DFT results

rhombohedral NaYIn₂Cl₆ (space group R3, No. 146) | GGA-PBEsol | volume of the conventional unit cell (hexagonal axes): 865.9 Å³ | number of atoms in the cell: 30
trigonal ordered Mg₀.₅Hg₀.₅Se₀.₅Te₀.₅ (space group P3m1, No. 156) | r²SCAN | conventional cell volume: 374.6 Å³ | number of atoms in the cell: 12
monoclinic Sr₂Pt₂Al₃ (space group C2/m, No. 12) | r²SCAN | unit cell volume (14 atoms): 311.2 Å³
Si (space group Ia-3) | GGA-PBEsol | volume of the conventional unit cell (16 atoms): 287.7 Å³ | volume per atom: 17.98 Å³
cubic NaLiSe (space group F4̄3m, No. 216) | PET-OMAD-S+D3(BJ) (machine-learned potential) | unit-cell volume: 250.4 Å³ | number of atoms in the cell: 12
cubic KTmPt₄ (space group F4̄3m, No. 216) | r²SCAN | unit cell volume (Z = 4): 448.3 Å³
hexagonal ZrAuZn₄ (space group P6/mmm, No. 191) | HSE06 | unit cell volume (Z = 1): 97.95 Å³
tetragonal Hf₂TaSi₂ (space group P4/mbm, No. 127) | r²SCAN | unit cell volume (Z = 2): 171.0 Å³ | volume per atom: 17.10 Å³
cubic NaBiHfTiO₆ (space group F4̄3m, No. 216) | GGA-PBEsol | unit-cell volume (Z = 4): 500.7 Å³ | volume per atom: 12.52 Å³
KAgC2 (space group P4/mmm) | rMS-RPBEl | volume of the unit cell: 106.1 Å³ | number of formula units Z: 1 | volume per atom: 26.52 Å³
cubic Cs₂KAgF₆ (space group Fm3̄m, No. 225) | WC | conventional cell volume (Z = 4): 774.9 Å³
monoclinic MgBe₂Se₃ (space group Cc, No. 9) | r²SCAN | unit cell volume: 478.1 Å³ | number of atoms in the cell: 24 | volume per atom: 19.92 Å³
Al3GaSb4 (space group P-43m) | PET-OMat-S (machine-learned potential) | conventional cell volume: 241.6 Å³ | number of atoms in the cell: 8
AcMn2PaO8 (space group I-4) | r²SCAN+U | volume of the unit cell: 322.3 Å³ | number of atoms in the cell: 24
Hg2Ni2OF6 (space group Fd-3m) | r²SCAN+rVV10 | unit-cell volume (Z = 8): 1093 Å³
NaTlAu2I4 (space group I222) | LC-ωPBE | unit cell volume (16 atoms): 609.7 Å³ | volume per atom: 38.11 Å³
tetragonal CHN | PET-OMat-S+D3(BJ) (machine-learned potential) | unit cell volume: 83.57 Å³ | number of atoms in the cell: 6 | volume per atom: 13.93 Å³
cubic Mn₃InC (space group Pm3̄m, No. 221) | HSE06 | volume of the unit cell (5 atoms): 75.55 Å³
ZrSnS3 (space group Pnma) | BLYP (remark: it relaxed far from the starting structure) | cell volume: 664.8 Å³ | number of atoms in the cell: 20
monoclinic WSnS₂Te₂ (space group Cm, No. 8) | PBE+D3(BJ) | volume of the conventional unit cell (Z = 4): 563.8 Å³
trigonal ordered Mg₀.₅Zn₀.₅O (space group P3m1, No. 156) | PET-OMAD-S (machine-learned potential) | cell volume (4 atoms): 47.44 Å³ | volume per atom: 11.86 Å³
tetragonal U₂Cu₄As₅ (space group I4/mmm, No. 139) | r²SCAN | volume of the conventional unit cell: 391.1 Å³ | number of atoms in the cell: 22 | volume per atom: 17.78 Å³
orthorhombic Zr₆Ru₂PtSi₆ (space group Immm, No. 71) | r²SCAN | cell volume V: 503.8 Å³ | number of atoms in the cell: 30 | volume per atom: 16.79 Å³
B5PAs2Sb2 (space group I-4m2) | r²SCAN | unit cell volume (Z = 2): 298.9 Å³ | volume per atom: 14.94 Å³